CuSi2P3 [Cmc21] | HSEsol | unit cell volume (24 atoms): 422.6 Å³
cubic MgNbO₃ (magnesium niobium oxide) [Pm-3m] | PBE | unit-cell volume: 63.65 Å³ | number of formula units Z: 1 | volume per atom: 12.73 Å³
rhombohedral intermetallic Nb₂Co₃Sn₂ [R3m] | PBEsol | unit cell volume (hexagonal axes): 323.3 Å³ | number of atoms in the cell: 21
monoclinic AlSc₄InN₆ (aluminum scandium indium nitride) [C2/m] | MACE-MPA-0+D3(BJ) (machine-learned potential) | conventional cell volume: 260.9 Å³ | number of atoms in the cell: 24
AuRhCu2 [P4/mmm] | PET-OMAD-S (machine-learned potential) (remark: doubtful: it relaxed to a cell whose proportions differ from the given one's by over 8%) | conventional cell volume: 53.14 Å³ | number of formula units Z: 1 | volume per atom: 13.29 Å³
orthorhombic Ca₇Al₄Ge₆ (calcium aluminum germanide) [Cmmm] | PBEsol | cell volume: 800.4 Å³ | number of formula units Z: 2
Y2PdCdSn4 [P4/mmm] | PBEsol | volume of the conventional unit cell: 179.5 Å³ | number of formula units Z: 1 | volume per atom: 22.44 Å³
yuanjiangite (AuSn) | PET-MAD (a learned potential that was trained on r2SCAN), at its own relaxed structure and not DFT's | volume of the unit cell (Z = 2): 91.88 Å³ | volume per atom: 22.97 Å³
cubic Cu₈SeO₃ [F-43m] | MACE-MPA-0+D3(BJ) (machine-learned potential) | volume of the conventional unit cell (Z = 4): 718.0 Å³
orthorhombic Be₂In₄SiGeN₈ [Amm2] | r2SCAN | cell volume V (32 atoms): 383.1 Å³
monoclinic CaAsO₂I [P2₁/m] | r2SCAN | cell volume (Z = 2): 205.7 Å³
trigonal FeCu₃Si₆N₆ [P-31m] | PET-OMat-S (machine-learned potential) | conventional cell volume (Z = 1): 351.5 Å³
monoclinic ScGa₂Zr₃N₆ (scandium gallium zirconium nitride) [C2/m] | r2SCAN | volume of the unit cell (Z = 2): 274.3 Å³
CsRb3Zn2O4 [Cm] | r2SCAN | unit cell volume (20 atoms): 394.6 Å³ | volume per atom: 19.73 Å³
WSi2As4 [P-6m2] | r2SCAN | conventional cell volume: 159.0 Å³ | number of formula units Z: 1
rhombohedral NaHNb₂O₆ [R3] | PBE | conventional cell volume (hexagonal axes): 368.1 Å³ | number of formula units Z: 3